As3Ca2Zn2 (C2/m) by HSE06+SOC -> relaxation-time-normalized electrical conductivity of the undoped crystal along its most conductive axis at 600 K 0.0061 ×10¹⁸ per Ω m s, relaxation-time-normalized electrical conductivity of the undoped crystal along its most conductive axis at 900 K 0.14 ×10¹⁸ per Ω m s, σ/τ (no doping, second principal direction, T = 600 K) 0.0032 ×10¹⁸ per Ω m s, σ/τ (no doping, second principal direction, T = 900 K) 0.068 ×10¹⁸ per Ω m s, smallest eigenvalue of the σ/τ tensor at zero doping and 600 K 0.00066 ×10¹⁸ per Ω m s, smallest eigenvalue of the σ/τ tensor at zero doping and 900 K 0.014 ×10¹⁸ per Ω m s
Br4Ce (P2/c) by hybrid DFT (HSE06) -> computed minimum direct band gap 2.20 eV, computed band gap with SOC 2.01 eV, computed spin-orbit-corrected direct band-gap energy 2.01 eV
H4NaO8PS (P21), (001)-oriented surface, top layer O, then Na, from the bulk band edges by hybrid DFT (HSE06) -> valence band maximum below the vacuum level 8.76 eV
Co2V (Immm) by BEEF-vdW -> computed band gap 0.00 eV
CrVO4-type AlO4P, Sn incorporated on the P sublattice (Sn(P)), 1/8 substitution by vdW-DF2 -> computed max. energy gap near E_F 4.082 eV, computed gap between the highest occupied and lowest unoccupied levels 0.000 eV [measured: undoped AlO4P (phase not stated): optical gap 8.1 eV]
ordered In0.25Al0.75N (Cm), Al monovacancy (V(Al)), Wyckoff 2a, (x, y, z) = (0.75, 0, 0.09), μ_i fixed by the compound's decomposition products by r²SCAN with HSE06 band edges (remark: further charges may be stable) -> ΔH_f (E_F = E_VBM + E_g/2) 5.49 eV
ScGaAl (Pmma) by HISS -> computed band gap 0.00 eV
Al2Cl2SSe (Pm) by PET-OMAD-S+D3(BJ) (machine-learned potential) -> formation energy -1.23 eV/atom
Ca2Ge3InIr4 (P-4m2), -2.4% [001] uniaxial strain by DFT (r2SCAN) -> average transverse strain 1.009 %
LaNi4Sn12 (Im-3) by DFT (r2SCAN) -> ⟨q_Bader⟩(La) 1.42 e, ⟨q_Bader⟩(Ni) -0.58 e, ⟨q_Bader⟩(Sn) 0.08 e
copper(001) in contact with C-terminated tungsten carbide-structured tungsten carbide (0001) by r²SCAN+rVV10 -> work of separation 4.81 J m⁻², work of adhesion (capped at twice the metal surface energy) 4.04 J m⁻², wetting angle 0 degrees, metal–substrate distance 1.34 angstrom [measured: Cu on WC: work of adhesion 2.5 J/m² (1373 K, liquid metal, nonreactive, contact angle)]
O3V2 (P-1) by r²SCAN+U -> one-dimensional r.m.s. amplitude of vibration of vanadium atoms at 0 K 0.038 angstrom, one-dimensional r.m.s. amplitude of vibration of oxygen atoms at 0 K 0.053 angstrom